Within DFT-r2SCAN, SrZn₂Al₂ in P4/mmm is found to have a dNN(Zn–Zn) of 2.58 Å, a nearest-neighbour Zn–Al distance of 2.64 Å and a nearest-neighbour Sr–Zn distance of 3.24 Å.
Within r²SCAN+rVV10, Cs2Mo2O7 in C2/m is found to have a nearest-neighbour Mo–O distance of 1.73 Å and a nearest-neighbour Cs–O distance of 2.97 Å.
Within DFT-r2SCAN, Sc₄ZnGa in C2/m is found to have a nearest-neighbour Sc–Zn distance of 2.89 Å and a nearest-neighbour Sc–Ga distance of 2.91 Å.
Within DFT-r2SCAN, Y4Co3In16 in P4/mmm is found to have a nearest-neighbour Co–In distance of 2.50 Å, a dNN(In–In) of 2.85 Å and a nearest-neighbour Y–In distance of 3.22 Å.
Within DFT-r2SCAN, Ti₃Nb₄V₂ in P-1 is found to have a dNN(Nb–Nb) of 2.68 Å, a nearest-neighbour Ti–V distance of 2.71 Å and a nearest-neighbour Nb–V distance of 2.75 Å.
Rh2CoGa in P4/mmm was studied in DFT-r2SCAN, where its nearest-neighbour Rh–Co distance equals 2.58 Å and its nearest-neighbour Rh–Ga distance equals 2.58 Å.
Ni₆In₂AlSn₃ in Pmm2 was studied in DFT-r2SCAN, where its dNN(Ni–Ni) equals 2.48 Å, its nearest-neighbour Ni–Al distance equals 2.57 Å, its nearest-neighbour Ni–Sn distance equals 2.57 Å and its nearest-neighbour Ni–In distance equals 2.60 Å.
Within DFT-r2SCAN, ScHfPt₂ in Cmcm is found to have a nearest-neighbour Hf–Pt distance of 2.68 Å and a nearest-neighbour Sc–Pt distance of 2.75 Å.
Within DFT-r2SCAN, KCa₃RhO₆ in R-3c is found to have a nearest-neighbour Rh–O distance of 1.98 Å, a nearest-neighbour Ca–O distance of 2.38 Å and a nearest-neighbour K–O distance of 2.54 Å.
Within r²SCAN+rVV10, Fr₃Br₂F in Cmcm is found to have a nearest-neighbour Fr–F distance of 2.84 Å and a nearest-neighbour Fr–Br distance of 3.71 Å.
Within DFT-r2SCAN, Y₂ScInC in P4/mmm is found to have a nearest-neighbour Sc–C distance of 2.29 Å, a nearest-neighbour Y–C distance of 2.46 Å and a nearest-neighbour Y–In distance of 3.36 Å.
Within r²SCAN+rVV10, Rb₅I₄Br in I4/mmm is found to have a nearest-neighbour Rb–Br distance of 3.46 Å and a nearest-neighbour Rb–I distance of 3.58 Å.
Within DFT-r2SCAN, Sc4TaRh5 in P4/mmm is found to have a nearest-neighbour Ta–Rh distance of 2.72 Å and a nearest-neighbour Sc–Rh distance of 2.76 Å.
Cs₃TlSe₃ in C2/m was studied in r²SCAN+rVV10, where its nearest-neighbour Tl–Se distance equals 2.61 Å and its nearest-neighbour Cs–Se distance equals 3.45 Å.
Within DFT-r2SCAN, Hf3Au in Pm-3n is found to have a dNN(Hf–Hf) of 2.72 Å and a nearest-neighbour Hf–Au distance of 3.04 Å.
Cs₂Ni₃F₈ in C2/m was studied in r²SCAN+U, where its nearest-neighbour Ni–F distance equals 1.99 Å and its nearest-neighbour Cs–F distance equals 2.80 Å.
Within DFT-r2SCAN, MgPdAl₃ in Pnma is found to have a nearest-neighbour Pd–Al distance of 2.49 Å and a nearest-neighbour Mg–Pd distance of 2.79 Å.
ZrNiH in Cmcm was studied in DFT-r2SCAN, where its nearest-neighbour Zr–H distance equals 2.14 Å and its nearest-neighbour Ni–H distance equals 2.39 Å.
Within DFT-r2SCAN, Sr₂Rh₂As₂N in C2/m is found to have a nearest-neighbour Rh–N distance of 1.97 Å, a nearest-neighbour Rh–As distance of 2.44 Å and a nearest-neighbour Sr–N distance of 2.69 Å.
Within DFT-r2SCAN, Ag₂ZnAl in Imm2 is found to have a nearest-neighbour Zn–Al distance of 2.70 Å, a nearest-neighbour Ag–Zn distance of 2.72 Å and a nearest-neighbour Ag–Al distance of 2.73 Å.
Within DFT-r2SCAN, Co₇Ru in Fm-3m is found to have a dNN(Co–Co) of 2.53 Å and a nearest-neighbour Co–Ru distance of 2.53 Å.
Within DFT-r2SCAN, FrSc₅S₈ in C2/m is found to have a nearest-neighbour Sc–S distance of 2.49 Å and a nearest-neighbour Fr–S distance of 3.63 Å.
Mg₄In₅Ga in P-1 was studied in DFT-r2SCAN, where its nearest-neighbour Mg–In distance equals 3.09 Å and its nearest-neighbour Mg–Ga distance equals 3.10 Å.
Sc₃PtZn in Cmcm was studied in DFT-r2SCAN, where its nearest-neighbour Sc–Zn distance equals 2.82 Å and its nearest-neighbour Sc–Pt distance equals 2.83 Å.